Simulation summary

1. Ce<sub>2</sub>Zn<sub>5</sub>Sn (space group Cmcm, No. 63): r²SCAN Im ε<sub>inter</sub> at ħω = 0.5 eV 60, Im ε<sub>inter</sub> at ħω = 0.75 eV 41, Im ε<sub>inter</sub> at ħω = 1 eV 31, Im ε<sub>inter</sub> at ħω = 1.25 eV 27, Im ε<sub>inter</sub> at ħω = 1.5 eV 28, Im ε<sub>inter</sub> at ħω = 2 eV 19
2. CuMg<sub>30</sub>AlO<sub>32</sub> (space group P4/mmm, No. 123): r²SCAN maximum polar-mode LO frequency ω<sub>LO</sub> 741 cm⁻¹
3. SrScZn<sub>2</sub>Ga<sub>2</sub> (space group P-3m1, No. 164): HISS calculated E<sub>g</sub> 0.00 eV
4. Al<sub>2</sub>SnO<sub>5</sub> (space group Cmcm, No. 63): r2SCAN + spin-orbit coupling SOC-induced valence-band spin splitting 0.00 meV, valence-band linear Rashba/Dresselhaus spin-splitting coefficient 0.00 eV Å, CB spin splitting 0.00 meV, spin-splitting parameter α of the conduction band 0.00 eV Å
5. SrInSnBi (space group Pmmm, No. 47): r2SCAN+rVV10 ⟨q<sub>Bader</sub>⟩(Sr) 1.30 e, ⟨q<sub>Bader</sub>⟩(In) -0.15 e, ⟨q<sub>Bader</sub>⟩(Sn) -0.44 e, ⟨q<sub>Bader</sub>⟩(Bi) -0.71 e
6. ZnGaAsS (space group R3m), Co on Zn's site: r2SCAN with HSE06 band edges (remark: further charges may be stable) number of unpaired electrons in the 0 charge state 3, number of unpaired electrons in the -1 charge state 2
7. YAc<sub>3</sub>P<sub>2</sub>N<sub>6</sub> (space group P-3m1, No. 164): r²SCAN atomisation energy per atom 5.61 eV per atom, mass per unit volume 7.66 g/cm^3, formation energy E<sub>f</sub> calculated with spin–orbit coupling (SOC) -1.422 eV per atom
8. Cd4ZnSe5 (space group R3m), holes: HSE06 + spin-orbit coupling Seebeck coefficient at 600 K and a carrier concentration of 1e+18 cm⁻³ 576 μV K⁻¹, Seebeck coefficient at 600 K and a carrier concentration of 1e+19 cm⁻³ 380 μV K⁻¹, Seebeck coefficient at 600 K and a carrier concentration of 1e+20 cm⁻³ 202 μV K⁻¹, Seebeck coefficient at 600 K and a carrier concentration of 1e+21 cm⁻³ 84 μV K⁻¹
9. aluminum arsenide (AlAs), O<sub>i</sub> migration, q=-2: HSE energy barrier for three-dimensional migration 2.43 eV
10. Sr<sub>2</sub>MgRh<sub>4</sub>Bi<sub>3</sub> (space group P-4m2, No. 115): r²SCAN energy width ΔE of the hyperbolic window 0.00 eV, ⟨ε<sub>2</sub>^inter⟩ (800–2500 nm) 30
11. BiGaTeO<sub>6</sub> (space group P312, No. 149): r²SCAN (remark: signs depend on the cell's orientation) electronic contribution to the electro-optic coefficient r22 0.21 pm/V, electronic contribution to the electro-optic coefficient r41 0.00 pm/V
12. TaWN<sub>2</sub> (110) (space group Cmc2<sub>1</sub>, No. 36), film thickness 8.1 Å: r2SCAN+SOC density of electronic states g(E) within roughly 0.2 eV on either side of the Fermi level 0.351 states/eV per atom
13. MgNi<sub>4</sub>O<sub>8</sub> (space group R-3m, No. 166): r2SCAN+U bulk/shear modulus ratio 1.61, longitudinal sound velocity v<sub>L</sub> 6.74 km/s, speed of sound (transverse waves) 3.93 km/s, Debye velocity 4.36 km/s, Debye temp. 595 K, theoretical minimum κ<sub>L</sub> 1.7 W/mK
14. Ti3Ni4Ge4 (space group Immm): MACE-MPA-0 (machine-learned potential) VRH shear modulus G 73.45 GPa, aggregate Young's modulus Y (VRH) 190.5 GPa, highest Γ-point phonon frequency of the simulation cell 295.5 cm⁻¹, Poisson's ratio (Voigt–Reuss–Hill average) 0.297, polycrystalline longitudinal elastic wave velocity v<sub>l</sub> 5.928 km/s, polycrystalline transverse sound velocity 3.187 km/s
15. Ba<sub>4</sub>Bi<sub>2</sub>O (space group I4mm, No. 107), conduction-band electrons: r2SCAN + spin-orbit coupling (remark: The undoped crystal's own electrons and holes change the coefficient by 10 μV/K or more up to 10¹⁸ per cm³ at 600 K and up to 10¹⁹ at 900 K, and the second set's often at heavier doping and lower temperature too. Those values hang on the gap, and on giving electrons and holes the same relaxation time. r2SCAN usually makes a gap too narrow. HSE06 gives these bands a gap of 0.49 eV) maximum S²σ/τ at 300 K for abs(S) ≥ 100 μV/K 2.2 ×10¹⁰ W/(m K² s), maximum S²σ/τ at 600 K for abs(S) ≥ 100 μV/K 6.9 ×10¹⁰ W/(m K² s)
16. NaTc<sub>12</sub>Br<sub>25</sub> (space group P-1, No. 2): r2SCAN+rVV10 calculated E<sub>g</sub> 1.20 eV